Computed values

DFT (r2SCAN) gives Sr2Au2GeSi [P-6m2] a magnetization M of 0.00 μB per atom.
DFT (r2SCAN) predicts that Na2MgPt3 [R-3m] has a magnetization M of 0.00 μB per atom.
DFT (r2SCAN) predicts that orthorhombic perovskite scandium orthoaluminate has a magnetization M of 0.00 μB per atom.
PBEsol+U gives a 2D slab of MnNi2Cl6 a magnetization M of 1.00 μB per atom.
DFT (r2SCAN) gives K2Cu9S6 [Pmm2, orthorhombic] a magnetization M of 0.00 μB per atom.
DFT (r2SCAN) gives La3InC [Pm-3m] a magnetization M of 0.00 μB per atom.
DFT (r2SCAN) predicts that LaOsIrB2 [Fdd2] has a magnetization M of 0.00 μB per atom.
DFT (r2SCAN) predicts that diiron trioxide (Fe2O3) [Cm, monoclinic] has a magnetization M of 0.00 μB per atom. Experiment gives Fe2O3 (γ, defect spinel, Fd-3m) a saturation moment per atom of 0.5 μB.